Computed values

Formula & Space group & Method & Result \\
\hline
Cr$_{5}$HfP$_{3}$ & #11 & r2SCAN & shear elastic modulus 89.4 GPa; tensile modulus 215 GPa; Poisson's ratio 0.20; mass density 7.37 g cm⁻³; bulk modulus of elasticity 119 GPa; universal anisotropy 0.09 \\
InAg$_{2}$Sc$_{2}$ & #127 & r2SCAN & shear elastic modulus 38.0 GPa; tensile modulus 99.3 GPa; Poisson's ratio 0.31; mass density 6.79 g cm⁻³; bulk modulus of elasticity 84.6 GPa; universal anisotropy 0.52 \\
SrGaAlSe4 & P4/nbm & r2SCAN+rVV10 & shear elastic modulus 22.7 GPa; tensile modulus 56.3 GPa; Poisson's ratio 0.24; mass density 4.48 g cm⁻³; bulk modulus of elasticity 35.2 GPa; universal anisotropy 0.36 \\
Cs2ZrW3O12 & C2 & r2SCAN & shear elastic modulus 51.9 GPa; tensile modulus 131 GPa; Poisson's ratio 0.26; mass density 6.32 g cm⁻³; bulk modulus of elasticity 91.2 GPa; universal anisotropy 0.74 \\
CuSi$_{2}$P$_{3}$ & #44 & r2SCAN & shear elastic modulus 63.6 GPa; tensile modulus 159 GPa; Poisson's ratio 0.25; mass density 3.30 g cm⁻³; bulk modulus of elasticity 106 GPa; universal anisotropy 0.53 \\
Sr2Au3InGa4 & P-4m2 & r2SCAN & shear elastic modulus 28.3 GPa; tensile modulus 75.0 GPa; Poisson's ratio 0.33; mass density 8.80 g cm⁻³; bulk modulus of elasticity 71.5 GPa; universal anisotropy 0.42 \\
GaNi$_{4}$Y$_{4}$ & #12 & r2SCAN & shear elastic modulus 22.5 GPa; tensile modulus 62.3 GPa; Poisson's ratio 0.38; mass density 6.34 g cm⁻³; bulk modulus of elasticity 88.5 GPa; universal anisotropy 1.1 \\
Al$_{7}$Pd$_{3}$ & #229 & r2SCAN & shear elastic modulus 58.2 GPa; tensile modulus 150 GPa; Poisson's ratio 0.29; mass density 5.09 g cm⁻³; bulk modulus of elasticity 119 GPa; universal anisotropy 0.22 \\
ZnTi$_{2}$Zr & #123 & r2SCAN & shear elastic modulus 48.0 GPa; tensile modulus 122 GPa; Poisson's ratio 0.27; mass density 5.90 g cm⁻³; bulk modulus of elasticity 86.6 GPa; universal anisotropy 1.5 \\
HfWC2 & I41/amd & r2SCAN & shear elastic modulus 199 GPa; tensile modulus 492 GPa \\
Mn$_{4}$OF$_{8}$ & #9 & r2SCAN+U & shear elastic modulus 17.7 GPa; tensile modulus 45.0 GPa; Poisson's ratio 0.27; mass density 3.62 g cm⁻³; bulk modulus of elasticity 29.9 GPa; universal anisotropy 1.4 \\
Sc3CoRu2Ga3 & P-62m & r2SCAN & shear elastic modulus 40.5 GPa; tensile modulus 110 GPa; Poisson's ratio 0.36; mass density 6.95 g cm⁻³; bulk modulus of elasticity 129 GPa; universal anisotropy 0.45 \\